Computed values

- Al5As6Ga (Pm): PET-OMAD-S (machine-learned potential) unit cell volume (Z = 1) 274.5 Å³